Simulation summary

HSE gives Li6Pu2O7 [P-1] a calculated band gap of 2.99 eV.
HSE predicts that CuScSe2 [P2/m] has a calculated band gap of 1.23 eV.
DD-RSH-CAM predicts that In2Hf2O7 [C2/m] has a calculated band gap of 5.84 eV.
HSE gives Cu2ZnSiSe2Te2 [Fmm2] (uniaxially strained by +2% along [001], zero transverse strain) a calculated band gap of 1.03 eV.
r2SCAN+rVV10 predicts that Ba3H5I [Cmcm] has a calculated band gap of 2.93 eV.
HSE gives Zr2TeSe [P4mm] a calculated band gap of 0.00 eV.
HSE predicts that Zr3WN6 [Iba2] has a calculated band gap of 2.32 eV.
GGA-PBEsol predicts that the (111) surface of Cu3Au-type Pt3In (thickness t = 11.5 Å) has a calculated band gap of 0.00 eV. In experiments on bulk Pt3In (Cu3Au type, Pm-3m), the band gap is 0 eV (a metal, no gap).